Within r2SCAN+U+rVV10, monoclinic NbWCl<sub>6</sub> (C2, #5) is found to have a unit-cell volume of 371.0 Å³ and a number of atoms in the cell of 16.
trigonal Tl<sub>2</sub>CaS<sub>2</sub> (P-3m1, #164) was studied in r²SCAN, where its unit-cell volume (5 atoms) equals 142.4 Å³.
Within GGA-PBE, cubic Na<sub>2</sub>Te (sodium telluride) (Fm-3m, #225) is found to have a unit-cell volume of 395.4 Å³ and a number of atoms in the cell of 12.
K2Te (Fm-3m) was studied in MACE-MPA-0 (machine-learned potential), where its unit-cell volume (12 atoms) equals 556.3 Å³.
LuWO4 (C2/c) was studied in GGA-PBEsol, where its unit-cell volume equals 278.9 Å³ and its number of atoms in the cell equals 24.
Within SevenNet-l3i5 (machine-learned potential), Ba<sub>4</sub>CdO<sub>6</sub>Sr (Pmmm) is found to have a unit-cell volume (Z = 1) of 237.7 Å³.
Within PET-OMat-S (machine-learned potential), HfTiGe2 (R-3m) is found to have a unit-cell volume (hexagonal axes) of 225.5 Å³, a number of atoms in the cell of 12 and a volume per atom of 18.79 Å³.
Within PET-MAD-S 1.6 (machine-learned potential), Ge2SeTe (Cm) is found to have a unit-cell volume (8 atoms) of 206.8 Å³.